{"formula": "Au₂CdLiNi₄", "sg": "Pmmm, orthorhombic", "xc": "DFT-LDA", "conventional cell volume [Å³]": 103.5, "number of atoms in the cell": 8}
{"formula": "Ta2Nb3N5", "sg": "R-3m", "xc": "PET-OMAD-S (machine-learned potential)", "conventional cell volume (hexagonal axes) [Å³]": 314.7, "number of formula units Z": 3, "volume per atom [Å³]": 10.49}
{"formula": "CrW", "sg": "Cmmm, orthorhombic", "xc": "DFT-LDA", "conventional cell volume (4 atoms) [Å³]": 53.27}
{"formula": "YAlGe", "sg": "Cmcm", "xc": "DFT (PBEsol)", "conventional cell volume (Z = 4) [Å³]": 238.1}
{"formula": "Cu₂S₂SnTe₂Zn", "sg": "Fmm2, orthorhombic", "xc": "DFT (PBEsol)", "conventional cell volume [Å³]": 750.0, "number of formula units Z": 4}
{"formula": "Al₃AuCa₃Si₂", "sg": "P6̄2m, hexagonal", "xc": "DFT (r2SCAN)", "conventional cell volume [Å³]": 182.4, "number of atoms in the cell": 9, "volume per atom [Å³]": 20.26}
{"formula": "O₂Sc₂W₅", "sg": "I4/mmm, tetragonal", "xc": "r2SCAN+rVV10", "conventional cell volume [Å³]": 248.0, "number of atoms in the cell": 18}
{"formula": "AlGaIn₂N₅Sc", "sg": "Cm, monoclinic", "xc": "hybrid DFT (HSE06)", "conventional cell volume [Å³]": 265.0, "number of formula units Z": 2}
{"formula": "cubic barium fluoride", "xc": "DFT (r2SCAN)", "conventional cell volume (12 atoms) [Å³]": 239.8}
{"formula": "CaGa₉Ir₂", "sg": "P6/mmm, hexagonal", "xc": "DFT (r2SCAN)", "conventional cell volume (Z = 1) [Å³]": 219.5}
{"formula": "Cr2TcO6", "sg": "P-31m", "xc": "r2SCANh", "conventional cell volume [Å³]": 87.21, "number of atoms in the cell": 9, "volume per atom [Å³]": 9.690}
{"formula": "InNi₉Ti₂", "sg": "P4/mmm, tetragonal", "xc": "DFT (r2SCAN)", "conventional cell volume (Z = 1) [Å³]": 141.4, "volume per atom [Å³]": 11.78}